DFT results

KAgHfS3 (P2_1/m, No. 11)
functional: r2SCAN
electric field gradient V_zz at Hf: -11.4 ×10²¹ V/m²
EFG asymmetry (Hf): 0.80
Hf quadrupolar coupling constant C_Q (absolute value): 925 MHz
frequency of the uppermost Hf NQR line: 185 MHz

Ba2Sc2Ge2O (I4/mmm, No. 139)
functional: r2SCAN+rVV10
electric field gradient V_zz at O: -0.67 ×10²¹ V/m²
EFG asymmetry (O): 0.00
O quadrupolar coupling constant C_Q (absolute value): 0.418 MHz
frequency of the uppermost O NQR line: 0.125 MHz